DFT results

Calculations on CaScSbTe in R3m with PBE yield a formation energy from the elements of -1.21 eV per atom. With r²SCAN+rVV10, we obtain for ULi₄O₅ in I4/m, No. 87 a formation energy from the elements of -2.73 eV per atom. Experiment gives it a formation enthalpy of -2639.4 kJ/mol (298.15 K, solution calorimetry). With r²SCAN+rVV10, we obtain for Ti₅K₂O₈N₂ in Cm, No. 8 a formation energy from the elements of -2.82 eV per atom. With r²SCAN, we obtain for PbCuRhLa₂ in Pmc2₁, No. 26 a formation energy from the elements of -0.62 eV per atom.